Crystal & Space group & Method & Remark & Result \\
\hline
PdRuAl2 & #225 & PET-OMAD-S (machine-learned potential) & - & unit cell volume 214.5 Å³; number of formula units Z 4; volume per atom 13.41 Å³ \\
Hg5CdMg2S8 & #121 & r2SCAN & doubtful: two programs disagree under PBEsol & unit cell volume 803.4 Å³; number of formula units Z 2 \\
NiCr2TiSe6 & R3 & PET-OMat-S (machine-learned potential) & - & unit cell volume (hexagonal axes) 587.4 Å³; number of formula units Z 3 \\
Re2MoO9 & Cmmm & PBE & - & unit cell volume (24 atoms) 361.8 Å³; volume per atom 15.07 Å³ \\
Ni2La2Ca4SrBa & #139 & HISS & - & unit cell volume 754.4 Å³; number of formula units Z 2 \\
Pd3K2Te4 & #69 & MACE-MPA-0 (machine-learned potential) & - & unit cell volume 1101 Å³; number of atoms in the cell 36 \\
W2Nb2CN & P3m1 & MACE-MPA-0 (machine-learned potential) & - & unit cell volume (6 atoms) 78.93 Å³ \\
alpha-NiS & - & revPBE & - & unit cell volume (4 atoms) 54.54 Å³; volume per atom 13.63 Å³ \\
Ga3InGe2S2 & #17 & r2SCAN & - & unit cell volume 375.2 Å³; number of formula units Z 2 \\
Ge2SiN4 & P21/m & SevenNet-l3i5 (machine-learned potential) & - & unit cell volume (Z = 2) 167.6 Å³; volume per atom 11.97 Å³ \\
SmK3As2S8 & #15 & HSE06+D3 & - & unit cell volume 1445 Å³; number of atoms in the cell 56 \\
Al2Mg2O5 & #12 & r2SCAN & - & unit cell volume (144 atoms) 1336 Å³ \\
Sr4As2HBr & #166 & TPSS & - & unit cell volume (hexagonal axes, 24 atoms) 731.7 Å³ \\
HgTl4Te3 & #45 & r²SCAN+rVV10 & - & unit cell volume (32 atoms) 1041 Å³ \\
MoWPAs3 & #8 & PBEsol & - & unit cell volume 192.0 Å³; number of formula units Z 2 \\
ZnNiCo2Lu4 & #166 & PBEsol & - & unit cell volume (hexagonal axes) 418.5 Å³; number of formula units Z 3; volume per atom 17.44 Å³ \\